First-principles data

## MgAgAs-type ErAuSn, T = 600 K
r²SCAN results
cubic-to-harmonic force ratio in percent at classical thermal displacements: 23
4ph percentage of the scattering rate of heat-carrying modes: 12
100 × κ_C/(κ_P + κ_C): 2

## ScGa2AlO6 (scandium gallium aluminum oxide) [No. 15], T = 600 K
r²SCAN results
cubic-to-harmonic force ratio in percent at classical thermal displacements: 20
4ph percentage of the scattering rate of heat-carrying modes: 7
100 × κ_C/(κ_P + κ_C): 12

## Ag2Al2Se3S [C2], at 300 K
r²SCAN results
cubic-to-harmonic force ratio in percent at classical thermal displacements: 21
4ph percentage of the scattering rate of heat-carrying modes: 30
100 × κ_C/(κ_P + κ_C): 20

## Cu1 H2 O12 Se4 Sr2 [No. 2], T = 300 K
r²SCAN results
cubic-to-harmonic force ratio in percent at classical thermal displacements: 17

## erbium manganite [No. 62], T = 300 K
r²SCAN+U results
cubic-to-harmonic force ratio in percent at classical thermal displacements: 15
4ph percentage of the scattering rate of heat-carrying modes: 7
100 × κ_C/(κ_P + κ_C): 9

## Al11 N1 O15 [No. 1], T = 300 K
r²SCAN results
cubic-to-harmonic force ratio in percent at classical thermal displacements: 12
4ph percentage of the scattering rate of heat-carrying modes: 2
100 × κ_C/(κ_P + κ_C): 3

## monoclinic double perovskite strontium cobalt tungstate, T = 600 K
r²SCAN+U results
cubic-to-harmonic force ratio in percent at classical thermal displacements: 21
4ph percentage of the scattering rate of heat-carrying modes: 17
100 × κ_C/(κ_P + κ_C): 31

## Ag2CdSiS4 [Pmn21], at 300 K
r²SCAN results
cubic-to-harmonic force ratio in percent at classical thermal displacements: 21
4ph percentage of the scattering rate of heat-carrying modes: 24
100 × κ_C/(κ_P + κ_C): 19